Simulation summary

crystal & space group & system & functional & remark & result \\
\hline
LiMgInMo$_3$O$_{12}$ & P-1 & - & r2SCAN & - & modulus of rigidity (G) 29.5 GPa; E 76.9 GPa; Poisson's ratio (μ) 0.30; crystal density 3.90 g/cm^3; bulk modulus under hydrostatic loading 64.4 GPa; universal anisotropic index 0.60 \\
PaCo$_3$ & Pm-3m & - & r2SCAN & - & modulus of rigidity (G) 72 GPa; E 192 GPa \\
Rh3Pt5 & I-4m2 & - & r2SCAN & metallic, and in good metals electrons carry most of the heat & bulk-to-shear modulus ratio 2.55; v$_l$ 4.46 km s⁻¹; transverse wave speed c$_T$ 2.26 km s⁻¹; average acoustic velocity 2.54 km s⁻¹; Debye temperature 308 K; minimum lattice thermal conductivity 0.83 W/mK \\
inverse spinel zinc orthostannate & Imma & cobalt interstitial ($\mathrm{Co_{i}}$) & r2SCAN & may include the filling of a band & Co binding energy (one added atom) -3.15 eV \\
LiRh$_2$Ge & Fm-3m & - & PBEsol & - & ρ(300 K) 3.4 μΩ-cm \\
Co2AgAl & P4/mmm & - & HSE06 & doubtful: it relaxed to a cell whose proportions differ from the given one's by over 8% & formation energy per atom -0.13 eV/atom \\
RuAgP & P4/nmm & - & r2SCAN & - & volume-specific absorption cross-section σ$_{abs}$/V of a small sphere in H₂O (400–700 nm) 14 μm²/μm³; volume-specific absorption cross-section σ$_{abs}$/V of a small sphere in H₂O (700–1350 nm) 2.8 μm²/μm³ \\
Hf$_2$TiAgC & P4/mmm & - & r2SCAN & - & formation energy per atom -0.42 eV/atom \\